First-principles data

[SevenNet-0 (machine-learned potential)] tetragonal Ti2CoCu (No. 123): unit cell volume = 54.65 Å³, number of atoms in the cell = 4
[r²SCAN] orthorhombic K2VAsO5 (No. 28): unit-cell volume (36 atoms) = 635.8 Å³, volume per atom = 17.66 Å³
[HSE06] Ag2B2TeSe3 (C2): cell volume (16 atoms) = 323.0 Å³, volume per atom = 20.19 Å³
[PBEsol] monoclinic Rb2Cd2OSe2 (No. 12): volume of the unit cell = 370.4 Å³, number of formula units Z = 2
[PBEsol] cubic LiMg3 (No. 225) (remark: doubtful): volume of the conventional unit cell (Z = 4) = 340.1 Å³, volume per atom = 21.26 Å³
[r²SCAN+U] Pb2ZnNi3O6 (P4/nmm): cell volume V = 318.7 Å³, number of atoms in the cell = 24
[PBEsol+D3(BJ)] tetragonal GaAl3N4 (No. 115): unit cell volume = 85.62 Å³, number of formula units Z = 1, volume per atom = 10.70 Å³
[PBEsol] hexagonal CePtSi (No. 194): unit cell volume (6 atoms) = 119.1 Å³, volume per atom = 19.85 Å³
[PBEsol+D3(BJ)] tetragonal LaSr2Ca3 (No. 123): cell volume V = 242.1 Å³, number of formula units Z = 1
[SOGGA] monoclinic Na2AgAuF4 (No. 6): cell volume (8 atoms) = 108.9 Å³
[PBEsol] tetragonal SrPtAgGe2 (No. 119): unit cell volume = 201.0 Å³, number of atoms in the cell = 10, volume per atom = 20.10 Å³
[r²SCAN+rVV10] scheelite strontium tungstate (No. 88): volume of the unit cell = 345.8 Å³, number of formula units Z = 4